DFT results

| formula | space group | case | functional | result | experiment |
|---|---|---|---|---|---|
| NH4CuPO4·H2O | Pmn21 | - | r²SCAN+U+rVV10 | formation energy per atom -1.25 eV per atom | - |
| Au1 La4 Zn1 | No. 62 | - | r2SCAN | magnetic moment per atom 0.08 μ_B/atom | - |
| Ga4 O8 Sn1 | No. 12 | interchange of one Ga atom and one Sn atom, charge: 0 | r2SCAN | energy cost of swapping two nearby atoms 0.32 eV | - |
| C4 N5 Te3 | No. 2 | at 4.5 GPa | rVV10 | electronic density of states near the Fermi level (within about 0.4 eV) 0.208 states/eV per atom | - |
| Ca1 F2 | No. 194 | at 12 GPa | HSE06 | calculated band gap 8.83 eV | Ca1 F2 (Fm-3m) at ambient pressure: band gap 11.8 eV |
| Al3 Au2 Hf1 Ni1 Zr2 | No. 38 | - | r2SCAN | gold 5d occupation number per atom 9.4; barycentre of the filled part of the Au 5d band referenced to the Fermi energy -5.83 eV; aluminum 3p occupation number per atom 2.5; barycentre of the filled part of the Al 3p band referenced to the Fermi energy -3.31 eV | - |
| Hf1 Mg1 Pt2 | No. 63 | - | r2SCAN | hafnium 5d occupation number per atom 3.0; barycentre of the filled part of the Hf 5d band referenced to the Fermi energy -3.54 eV; platinum 5d occupation number per atom 9.1; barycentre of the filled part of the Pt 5d band referenced to the Fermi energy -3.83 eV | - |
| Au3 Sb4 V2 | No. 194 | - | r2SCAN | total spin moment M_spin with spin–orbit coupling (SOC) 0.13 μB per formula unit | - |